DFT results

VCo2 [Immm] / r²SCAN (remark: doubtful; another spin order may be lower) / total spin moment 2.35 μB/formula unit
KLa₃NiPtTe₃ [No. 164] / r²SCAN+rVV10 / total spin moment 0.00 μB/formula unit
SrMnSO₂ [No. 123] / r²SCAN / total spin moment 0.00 μB/formula unit
Cs₂UO₂(NO₃)₄ [No. 14] / r²SCAN+rVV10 / total spin moment 0.00 μB/formula unit
Sr₉FeO₁₀ [No. 8] / r²SCAN+U / total spin moment 0.00 μB/formula unit
AgAl₄ [No. 166] / r²SCAN / total spin moment 0.00 μB/formula unit
Cs₂TeBr₆ [No. 164] / r²SCAN / total spin moment 0.00 μB/formula unit
HfNbTiO6 [P3m1] / GGA-PBEsol (remark: another spin order may be lower) / total spin moment 0.96 μB/formula unit
MnSiN₂ [No. 33] / mBJ / total spin moment 0.00 μB/formula unit
RaCN₂ [No. 140] / r²SCAN / total spin moment 0.00 μB/formula unit
WIrCoCu [No. 216] / PBEsol+SOC (remark: doubtful; another spin order may be lower) / total spin moment 1.03 μB/formula unit
(H₃O)BPO₄(OH)·3H₂O [No. 1] / r²SCAN+rVV10 / total spin moment 0.00 μB/formula unit
K₄CaI₆ [No. 167] / r²SCAN+rVV10 / total spin moment 0.00 μB/formula unit
AlIBr4 [C2/m] / rev-vdW-DF2 / total spin moment 0.00 μB/formula unit
BaPdPtSb₂ [No. 139] / r²SCAN / total spin moment 0.00 μB/formula unit
Mg₈AlV₁₅O₃₂ [No. 166] / r²SCAN+U / total spin moment 0.00 μB/formula unit